[HSE06 hybrid DFT] tetragonal NpO6ScTi [P4_2nm]: theoretical minimum direct band gap = 3.11 eV
[HSE06 hybrid DFT] tetragonal TlInTe2 [I4/mcm]: theoretical minimum direct band gap = 1.08 eV
[HSE06 hybrid DFT] monoclinic AsBa6Bi2N [P2_1/c]: theoretical minimum direct band gap = 1.12 eV, theoretical energy gap including spin-orbit interaction = 1.02 eV, theoretical direct gap E_g,dir with spin-orbit coupling included = 1.02 eV
[HSE06 hybrid DFT] monoclinic C13H11N3O2 [Cc]: theoretical minimum direct band gap = 2.19 eV, theoretical energy gap including spin-orbit interaction = 2.19 eV
[HSE06 hybrid DFT] monoclinic K3Sm2TbTe6 [C2/m] (remark: 4f levels left out): theoretical minimum direct band gap = 2.51 eV, theoretical energy gap including spin-orbit interaction = 1.57 eV, theoretical direct gap E_g,dir with spin-orbit coupling included = 2.38 eV
[HSE06 hybrid DFT] Ag2PbFeF8 [P2/m]: theoretical minimum direct band gap = 0.86 eV, theoretical energy gap including spin-orbit interaction = 0.76 eV
[HSE06 hybrid DFT] orthorhombic YScO3 (yttrium scandate) [Pnma]: theoretical minimum direct band gap = 6.37 eV, theoretical energy gap including spin-orbit interaction = 6.37 eV, mass per unit volume = 4.95 g/cm3, E_hull (compound itself excluded from the hull) = 30 meV/atom [observed: density = 4.931 g/cm³ (perovskite, from unit-cell volume); YScO3 (phase not stated): band gap = 5.8 eV (film, co-sputtered on Ge)]
[r2SCAN meta-GGA] tetragonal AsGa2S4 [P4/nnc]: theoretical minimum direct band gap = 2.45 eV
[r2SCANh] triclinic LiLaW2O8 (lithium lanthanum tungstate) [P-1]: theoretical minimum direct band gap = 4.95 eV, theoretical energy gap including spin-orbit interaction = 4.85 eV, mass per unit volume = 6.68 g/cm3, E_hull (compound itself excluded from the hull) = -9 meV/atom
[HSE06 hybrid DFT] triclinic Ag3O8Pd3Rh [P-1]: theoretical minimum direct band gap = 1.19 eV
[HSE06 hybrid DFT] trigonal Mg6O9Sc2 [P-31m]: theoretical minimum direct band gap = 6.28 eV
[HSE06 hybrid DFT] MgP3O9 [Cc]: theoretical minimum direct band gap = 1.31 eV